First-principles data

At the r2SCAN+rVV10 level, a film of Al (001) on β-gallia-structured Al₂O₃ (100) (remark: this method failed a lab check: a work of adhesion's change between two substrates) shows a work of separation of 0.310 J/m², a work of adhesion (capped at twice the metal surface energy) of 0.308 J/m² and a θ_c of 138 deg. Experiment gives Al on Al2O3 a work of adhesion of 0.95 J/m² (liquid metal, sessile drop).
According to r²SCAN, intermetallic Ni₂Pt₆Ga [P4₂/mnm] has a mean atomic volume of 14.2 Å³/atom.
At the r²SCAN level, Y6C2PTe3 [C2/m] shows a ρλ product along the least favorable axis of 64.9 ×10⁻¹⁶ Ω m².
At the r²SCAN level, iron selenide (Fe₂Se₃) [C2/m] shows a net spin moment of 0.00 μB per atom.
At the r2SCAN+rVV10 level, Ba2GaAsTe5 [Cmc21] shows a V_zz at the Ga nucleus of -2.24 ×10²¹ V/m², an EFG asymmetry parameter η at the Ga site of 0.63, an absolute value of the nuclear quadrupole coupling constant of gallium of 9.28 MHz, a highest-frequency Ga NQR line of 4.94 MHz, a V_zz at the As nucleus of -7.41 ×10²¹ V/m² and an EFG asymmetry parameter η at the As site of 0.51.
According to r2SCAN+rVV10, a film of Bi₂O₂Te (101) [I4/mmm] on NaCl (100) [Fm3̄m] has a work of separation of 0.298 J/m², a minimum interfacial distance of 2.47 Å and an interface dipole potential step ΔV of -0.0346 eV.
According to rVV10, CS₂ [P4₂/mnm] (remark: doubtful) has an average electron effective mass of 1.04 m₀.
According to r²SCAN, CaFe2AsP [I4mm] has a per-atom electron population of the occupied Fe(3d) states of 6.8, an occupied Fe 3d band centre relative to E_F of -2.86 eV, a per-atom electron population of the occupied As(4s) states of 1.7, an occupied As 4s band centre relative to E_F of -11.71 eV, a per-atom electron population of the occupied As(4p) states of 4.2 and an occupied As 4p band centre relative to E_F of -3.75 eV.
At the r²SCAN level, strontium hafnium selenide (Sr₂HfSe₄) [I4/mmm] (in the unit cell of Ba₂HfSe₄) shows a calculated minimum direct band gap of 1.077 eV.
At the r2SCAN+rVV10 level, strontium tin selenide (SrSn₄Se₈) [R3̄m] shows a V_zz at the Sr nucleus of -5.94 ×10²¹ V/m², an EFG asymmetry parameter η at the Sr site of 0.00, an absolute value of the nuclear quadrupole coupling constant of strontium of 43.8 MHz and a highest-frequency Sr NQR line of 7.30 MHz.
According to r2SCAN+rVV10, GdBi3O4Cl4 [Pmm2] has a bulk elastic modulus of 60 GPa.
At the r2SCAN+U level, NaCePuCl6 [P42nm] shows a per-atom electron population of the occupied Pu(5f) states of 5.8, a Pu 5f-band center vs. VBM (occupied states) of -0.80 eV, a per-atom electron population of the occupied Cl(3p) states of 5.5 and a Cl 3p-band center vs. VBM (occupied states) of -5.47 eV.
At the r²SCAN level, Ta3Ir4Cu [Pmmm] shows a lowest ω_opt(Γ) (< 0 if imaginary) of 69.45 cm⁻¹.
According to r²SCAN, magnesium iron rhodium carbide (MgFeRh₂C) [P4/mmm] has a 400–700 nm absorption cross section per volume of a sphere in water in the small-particle limit of 14 μm²/μm³ and a 700–1350 nm absorption cross section per volume of a sphere in water in the small-particle limit of 4.8 μm²/μm³.
At the r²SCAN level, intermetallic HfNiRhAl [F4̄3m] shows a net spin moment of 0.00 μB per atom.
At the r2SCAN with HSE06 band edges level, an aluminum monovacancy in gallium aluminum nitride (GaAlN₂) [I4̄2d] (optimal growth conditions for forming the defect) shows an energy of defect formation with the Fermi level at the gap centre of 7.57 eV.
According to r²SCAN, sulvanite Cu₃NbS₄ [P4̄3m] has a slope of E_g versus pressure of -1.9 meV/GPa, a calculated band-gap deformation potential dE_g/d ln V of 0.08 eV, a calculated a_V (lowest direct gap) of -0.05 eV and a bulk modulus of 43.1 GPa.
At the r2SCAN+rVV10 level, C₁₃H₁₂ClNO₂ [P1̄] shows a mean atomic volume of 9.4 Å³/atom.
At the r2SCAN+rVV10 level, Pm-3m LaSn3(100) on P-62m TaN(10-11) shows a work of separation of 2.13 J/m², a minimum interfacial distance of 2.36 Å and a contact potential difference Φ(LaSn₃) − Φ(TaN) of -0.66 eV.
According to r2SCAN+rVV10 shifted to the HSE06 gap, AsK₂Te₂ [Pnma] has a long-wavelength limit of the optical refractive index n_∞ of 2.40, an electronic dielectric constant of 5.76, a refractive index n (λ = 589 nm) of 2.73, an optical anisotropy Δn in the long-wavelength limit of 0.507, a birefringence at a wavelength of 589 nm of 0.692 and an optical absorption edge at 1 μm⁻¹ (direct transitions only) of 1.78 eV.
At the r2SCAN with HSE06 band edges level, silicon incorporated on the boron sublattice in BF₂KO [P2₁/c] (crystallographic site 4e, x/a = 0.35, y/b = 0.23, z/c = 0.87) shows a ZPL energy for hole capture by the -1 charge state of 5.56 eV, a reorganization energy for hole capture by the q = -1 defect of 3.02 eV, a PL band maximum ħω_max for radiative capture of a VBM hole in charge state -1 of 2.54 eV and a full width at half maximum of the emission band at 300 K for hole capture at charge -1 of 1.08 eV.
At the r²SCAN level, lanthanum gallium silicide (LaGaSi) [I4₁md] shows an unscreened intraband plasma energy of 2.47 eV, a minimum principal-axis bare plasma energy ħω_p,min of 2.38 eV, a lowest plasmon excitation energy of 13.99 eV, a solar absorptivity of the opaque material of 46 %, a visible light transmittance of a 10 nm film of 31 % and a spectral width of the hyperbolic regime of 0.00 eV.
At the r2SCAN+rVV10 level, Sr3Pd4Bi4 [Immm] shows an imaginary part of the interband dielectric function at 0.5 eV of 43, an imaginary part of the interband dielectric function at 0.75 eV of 28, an imaginary part of the interband dielectric function at 1 eV of 19, an imaginary part of the interband dielectric function at 1.25 eV of 13, an imaginary part of the interband dielectric function at 1.5 eV of 13 and an imaginary part of the interband dielectric function at 2 eV of 8.4.
According to r2SCAN+U, MnPtIrO6 [P-31c] has a C11 of 248 GPa, a C12 of 93.2 GPa, a C13 of 62.2 GPa, a C33 of 114 GPa, a C44 of 53.5 GPa and a C15 of -25.9 GPa.